Calculated properties

LaPdAl (space group Pbcm, no. 57) was studied in r2SCAN meta-GGA, where its colour CIELAB (L*) equals 80, its colour CIELAB (a*) equals 0.00, its colour CIELAB (b*) equals 7 and its colour CIELAB (C*) equals 7.
Within r2SCAN meta-GGA, CaLaInSn (space group Pmmm, no. 47) is found to have a colour CIELAB (L*) of 79, a colour CIELAB (a*) of -1, a colour CIELAB (b*) of 5 and a colour CIELAB (C*) of 5.
Within r2SCAN meta-GGA, Sr2CaCu2 (space group P4/mbm, no. 127) is found to have a colour CIELAB (L*) of 82, a colour CIELAB (a*) of 1, a colour CIELAB (b*) of 6 and a colour CIELAB (C*) of 6.
Within r2SCAN meta-GGA, MoRh6Ir2 (space group C2/m) is found to have a colour CIELAB (L*) of 90, a colour CIELAB (a*) of 0.00, a colour CIELAB (b*) of 2 and a colour CIELAB (C*) of 2.
Within r2SCAN meta-GGA, Sc3RuZn8 (space group P3m1, no. 156) is found to have a colour CIELAB (L*) of 77, a colour CIELAB (a*) of 2, a colour CIELAB (b*) of 1 and a colour CIELAB (C*) of 2.
CoNiPd6 (space group P4/mmm, no. 123) was studied in r2SCAN meta-GGA, where its colour CIELAB (L*) equals 86, its colour CIELAB (a*) equals 1, its colour CIELAB (b*) equals 4 and its colour CIELAB (C*) equals 4.
Within r2SCAN meta-GGA, Y4CSe3 (space group I4/mmm, no. 139) is found to have a colour CIELAB (L*) of 54, a colour CIELAB (a*) of 0.00, a colour CIELAB (b*) of 2 and a colour CIELAB (C*) of 2.
Within r2SCAN meta-GGA, Sr2Pd2Al (space group C2/c, no. 15) is found to have a colour CIELAB (L*) of 83, a colour CIELAB (a*) of -3, a colour CIELAB (b*) of 12 and a colour CIELAB (C*) of 12.
Within r2SCAN meta-GGA, Ca8LaPt6 (space group R-3, no. 148) is found to have a colour CIELAB (L*) of 64, a colour CIELAB (a*) of 15, a colour CIELAB (b*) of -12 and a colour CIELAB (C*) of 20.
Within r2SCAN meta-GGA, TiTaNiAu (space group P4mm, no. 99) is found to have a colour CIELAB (L*) of 80, a colour CIELAB (a*) of 0.00, a colour CIELAB (b*) of 0.00 and a colour CIELAB (C*) of 0.00.
Within r2SCAN meta-GGA, CaPdSn2 (space group P21/m, no. 11) is found to have a colour CIELAB (L*) of 75, a colour CIELAB (a*) of 0.00, a colour CIELAB (b*) of 1 and a colour CIELAB (C*) of 1.
La3Ag (space group P4/mmm, no. 123) was studied in r2SCAN meta-GGA, where its colour CIELAB (L*) equals 86, its colour CIELAB (a*) equals -1, its colour CIELAB (b*) equals 5 and its colour CIELAB (C*) equals 5.
Hf2VAuN (space group P4/mmm, no. 123) was studied in r2SCAN meta-GGA, where its colour CIELAB (L*) equals 76, its colour CIELAB (a*) equals -1, its colour CIELAB (b*) equals -4 and its colour CIELAB (C*) equals 4.
Within r2SCAN meta-GGA, Ti3PtGa2 (space group P4/mmm, no. 123) is found to have a colour CIELAB (L*) of 77, a colour CIELAB (a*) of 1, a colour CIELAB (b*) of 4 and a colour CIELAB (C*) of 4.
Within r2SCAN meta-GGA, Sr2Zn15Al2 (space group R-3m, no. 166) is found to have a colour CIELAB (L*) of 88, a colour CIELAB (a*) of -1, a colour CIELAB (b*) of -1 and a colour CIELAB (C*) of 2.
Within r²SCAN+rVV10, AsTeSe3 (space group P21/m, no. 11) is found to have a colour CIELAB (L*) of 78, a colour CIELAB (a*) of 1, a colour CIELAB (b*) of 0.00 and a colour CIELAB (C*) of 1.